At the r2SCAN+rVV10 level, BaCrAs (P4/nmm) shows a cell volume V of 153.0 Å³ and a number of atoms in the cell of 6. According to PET-MAD-S 1.6 (machine-learned potential), Zn$_{2}$SeS (P3m1, no. 156) has a cell volume V of 169.3 Å³, a number of formula units Z of 2 and a volume per atom of 21.16 Å³. At the GGA-PBEsol level, Ba$_{4}$Te$_{3}$O (Pm-3m, no. 221) shows a cell volume V of 304.7 Å³ and a number of atoms in the cell of 8. At the OFR2 level, Al$_{3}$AsSb$_{2}$ (P-4m2, no. 115) shows a cell volume V of 322.4 Å³ and a number of atoms in the cell of 12. According to r²SCAN, CaReO$_{3}$ (Pnma, no. 62) has a cell volume V of 234.0 Å³, a number of formula units Z of 4 and a volume per atom of 11.70 Å³. According to r²SCAN, Zr$_{6}$MnPb$_{2}$ (P-62m, no. 189) has a cell volume V (Z = 1) of 198.6 Å³. At the r²SCAN level, B1 lead(II) telluride shows a cell volume V (Z = 4) of 279.1 Å³. At the GGA-PBE level, CsPbI3 (Pm-3m) shows a cell volume V of 264.1 Å³ and a number of atoms in the cell of 5. At the vdW-DF-C09 level, NaLaIn2I6 (R3) (remark: doubtful: it relaxed to a cell whose proportions differ from the given one's by over 8%) shows a cell volume V (hexagonal axes) of 1223 Å³ and a number of atoms in the cell of 30. According to GGA-PBEsol, Al$_{5}$P$_{3}$As$_{2}$ (I-4m2, no. 119) has a cell volume V of 427.5 Å³ and a number of atoms in the cell of 20. According to MACE-MPA-0 (machine-learned potential), EuPdAgAs$_{2}$ (P4/nmm, no. 129) has a cell volume V (10 atoms) of 211.0 Å³. At the GGA-PBEsol level, Hf$_{2}$GeSiO$_{8}$ (I-4, no. 82) shows a cell volume V of 239.5 Å³ and a number of formula units Z of 2. According to r2SCAN+rVV10, InAlSeS (Pnma) has a cell volume V of 401.8 Å³, a number of formula units Z of 4 and a volume per atom of 25.11 Å³. According to GGA-PBEsol, Mg$_{3}$ZnO$_{4}$ (Pm-3m, no. 221) has a cell volume V of 75.77 Å³ and a number of atoms in the cell of 8. At the r2SCAN+rVV10 level, Y$_{3}$InS$_{6}$ (Cmc2$_{1}$, no. 36) shows a cell volume V of 934.0 Å³, a number of atoms in the cell of 40 and a volume per atom of 23.35 Å³. According to GGA-PBE, BaCrTeSe (P2$_{1}$/m, no. 11) has a cell volume V (Z = 2) of 254.0 Å³ and a volume per atom of 31.75 Å³. At the GGA-PBE level, rhombohedral potassium niobium oxide (R3m, no. 160) shows a cell volume V (hexagonal axes) of 201.1 Å³ and a number of formula units Z of 3. According to GGA-PBE, Hf$_{5}$ZrN$_{6}$ (P-62m, no. 189) has a cell volume V (12 atoms) of 142.1 Å³ and a volume per atom of 11.84 Å³. According to SevenNet-0+D3(BJ) (machine-learned potential), BaSbCl (Cc, no. 9) (remark: doubtful: it relaxed to a cell whose proportions differ from the given one's by over 8%) has a cell volume V (12 atoms) of 441.6 Å³. At the r²SCAN level, La$_{4}$NiZn (F-43m, no. 216) shows a cell volume V of 2702 Å³, a number of formula units Z of 16 and a volume per atom of 28.15 Å³. According to Tersoff (force field), high quartz (silicon dioxide) has a cell volume V (9 atoms) of 128.5 Å³. At the PET-MAD-S 1.6 (machine-learned potential) level, K2PtC2 (P-3m1) shows a cell volume V of 117.3 Å³ and a number of atoms in the cell of 5. According to r2SCAN+SOC, GaAl3AsSb3 (P3m1) has a cell volume V of 222.5 Å³, a number of formula units Z of 1 and a volume per atom of 27.81 Å³. According to PET-MAD-S 1.6 (machine-learned potential), La3Cu2Cd4 (C2/m) has a cell volume V of 429.8 Å³ and a number of formula units Z of 2. At the r²SCAN level, KMg$_{2}$Au$_{3}$ (P6/mmm, no. 191) shows a cell volume V (Z = 1) of 135.5 Å³. According to r²SCAN, Sc$_{2}$Cu$_{2}$Bi (P4/mbm, no. 127) has a cell volume V (10 atoms) of 189.2 Å³ and a volume per atom of 18.92 Å³. According to GGA-PBEsol, Bi$_{2}$RuAlO$_{6}$ (R-3, no. 148) has a cell volume V (hexagonal axes) of 344.1 Å³, a number of atoms in the cell of 30 and a volume per atom of 11.47 Å³. At the rev-vdW-DF2 level, Sr2TlN (Cmcm) shows a cell volume V of 415.8 Å³ and a number of formula units Z of 4. According to optB88-vdW, Ba$_{2}$ZnAgN (P4/mmm, no. 123) has a cell volume V (5 atoms) of 130.4 Å³ and a volume per atom of 26.07 Å³. According to r2SCAN+U, CsFeF$_{4}$ (P-62m, no. 189) has a cell volume V (Z = 3) of 317.2 Å³ and a volume per atom of 17.62 Å³. According to r2SCAN+rVV10, CdIn$_{2}$SnBr$_{6}$ (P4mm, no. 99) has a cell volume V (10 atoms) of 355.9 Å³ and a volume per atom of 35.59 Å³. At the r²SCAN level, HfMn$_{6}$Si$_{6}$ (P6/mmm, no. 191) shows a cell volume V (13 atoms) of 167.3 Å³.